r²SCAN run on intermetallic TaNiPt (C2/m), 2/2 superlattice finished: mean distance from Pt to its 12 nearest neighbours = 2.810 Å, mean distance from Ni to its 12 nearest neighbours = 2.741 Å